Calculated properties

With r²SCAN+rVV10, we obtain for a-As₀.₄Te₀.₂Se₀.₄ (remark: a learned potential made the glass) a dens. of 4.79 g/cm3.
With HSE06, we obtain for a tantalum atom occupying a hafnium lattice site in HfRbF₅ [#64] a donor level (+1/0) above Ev of 6.32 eV, a donor level (+1/0) below Ec of 2.79 eV and an acceptor level (0/-1) above Ev of 8.72 eV.
Calculations on CoPtO4 [P21/c] with r²SCAN+U (remark: metallic, and in good metals electrons carry most of the heat) yield a Pugh's ratio B/G of 1.78, a compressional wave velocity of 6.18 km/s, a transverse speed of sound of 3.50 km/s, an average sound velocity of 3.90 km/s, a Debye temperature of 542 K and a theoretical minimum κL of 1.6 W/mK.
With r²SCAN+rVV10, we obtain for Ti7Ni [Im-3m] (remark: doubtful: it includes the strain energy of another functional's geometry) an enthalpy of formation of 0.05 eV atom⁻¹.
Calculations on AgCuLa₂ [#38] with r²SCAN yield a net magnetic moment μ of 0.09 Bohr magnetons per atom.
With r²SCAN+rVV10, we obtain for a-Ta₀.₈₂Ti₀.₁₈O₂.₄₁ (remark: a learned potential made the glass) a mass density ρm of 6.946 g/cm3, a Young modulus of 88.303 GPa, an average cation coordination number of 5.617, an average distance between bonded atoms of 1.948 angstrom and a formation energy per atom of -3.056 eV atom⁻¹.
With DD-RSH-CAM, we obtain for S vacancy in Ba2LaAg5S6 [C2/m] (site 4i at 0.41 0 0.26) (remark: further charges may be stable; From another starting structure this defect rearranged the whole cell, so a lower form exists, its energies are upper limits, and its levels may be wrong) a transition level (+2/0) above Ev of 1.20 eV and a transition level (+2/0) below Ec of 1.46 eV.
With r²SCAN, we obtain for Y₂Si [#62] a net magnetic moment μ of 0.61 Bohr magnetons per atom.
Calculations on PbSr₃H₂ [#63] with r²SCAN+rVV10 yield a closest Sr–H contact distance of 2.41 angstrom and a closest Sr–Pb contact distance of 3.52 angstrom.
With HSE06, we obtain for I-42d CuInTe2(001) on F-43m GaSb(100), fit 2 (remark: not checked against measurements) a valence band offset Ev(film) − Ev(substrate) of -0.03 eV and a conduction band offset Ec(film) − Ec(substrate) of 0.15 eV.
Calculations on hole transport in Ga₂CuAsTe₂ [#119] with HSE06+SOC yield an absolute Seebeck coefficient S(T = 300 K) at doping level N = 1e+18 cm⁻³ of 356 μV K⁻¹, an absolute Seebeck coefficient S(T = 300 K) at doping level N = 1e+19 cm⁻³ of 194 μV K⁻¹, an absolute Seebeck coefficient S(T = 300 K) at doping level N = 1e+20 cm⁻³ of 92 μV K⁻¹ and an absolute Seebeck coefficient S(T = 300 K) at doping level N = 1e+21 cm⁻³ of 32 μV K⁻¹.
Calculations on a (11-20)-oriented Ni₃Co surface [#187] (thickness t = 3.7 Å) with HSE06 (remark: doubtful: the cells may be in different spin or electronic states, so their differences needn't come from the stated change) yield a density of states N(E) averaged over approximately EF ± 0.2 eV of 0.199 states/eV per atom, a spin polarization near EF of 22.40 % and a largest atomic spin magnetic moment of 2.265 μB.